First-principles data

- orthorhombic InBa3P3 [Cmce]: r2SCAN+rVV10 bulk elastic modulus 44 GPa
- cubic NpLiCs2Cl6 [Fm-3m]: r2SCAN+U saturation magnetisation μ_0M_s 0.15 T
- TlYbZnCl7 [P-1]: r2SCAN energy of the lowest non-ferromagnetic order relative to the ferromagnetic state -4 meV per magnetic atom
- monoclinic SnMgAg2STe3 [Cc]: r2SCAN mean Mg-site bond distance (CN = 4) 2.728 Å
- orthorhombic WTa7Si16 [F222], (1 1 5) surface: r2SCAN surface energy γ 2.1 J/m²
- TaNbZn4 [F-43m]: r2SCAN interband imaginary permittivity ε″ at 3 eV 16, interband imaginary permittivity ε″ at 5 eV 7.4
- monoclinic Au3Ca3Si [C2/m]: r2SCAN CIE L* 76, a* value 2, CIELAB b* 4, chroma in the CIE L*a*b* colour space 4
- InGa7N8 [Cm]: r2SCAN constant-volume specific heat capacity at 298 K 0.398 J/g·K
- monoclinic VNbGe4 [C2/m]: r2SCAN orbital-resolved DOS at E_F for Nb 4d (eV⁻¹ per Nb atom) 0.58, orbital-resolved DOS at E_F for V 3d (eV⁻¹ per V atom) 0.92, orbital-resolved DOS at E_F for Ge 4s (eV⁻¹ per Ge atom) 0.018, orbital-resolved DOS at E_F for Ge 4p (eV⁻¹ per Ge atom) 0.12
- tetragonal NpOAt [P4/nmm]: r2SCAN+rVV10 separation of the two highest valence bands in the VBM spin channel 0.00 eV
- Sc2TaFe [P4mm]: r2SCAN width of the hyperbolic region 0.00 eV, ⟨ε_2^inter⟩ (800–2500 nm) 40
- orthorhombic Sn7Co2La3 [Cmmm]: GAM (remark: doubtful: it includes the strain energy of another functional's geometry) heat of formation -0.4 eV per atom
- tetragonal ZnPd4Ba2Sb3 [P-4m2]: r2SCAN ω_p 3.89 eV, r.m.s. Fermi speed 5.23 ×10⁵ m/s, λ × ρ_0 18.7 ×10⁻¹⁶ Ω m², lowest Drude plasma frequency 2.75 eV, max. plasma freq. 4.35 eV, ρ_0λ along the best axis 14.9 ×10⁻¹⁶ Ω m²
- η-Cu3Ti3O, Ag in dilute solid solution: r2SCAN (remark: it replaces Cu) solution energy E_sol at solute saturation 0.70 eV, ΔV on adding the solute 6.0 Å³ per solute atom
- rhombohedral PbCs4Cl6 [R-3c]: r2SCAN+rVV10 effective mass of electrons 1.10 m_e
- tetragonal ordered Mg0.2Cd0.8O [I-4]: r2SCAN minimum magnesium–oxygen bond distance d_min 1.97 Å, minimum cadmium–oxygen bond distance d_min 2.19 Å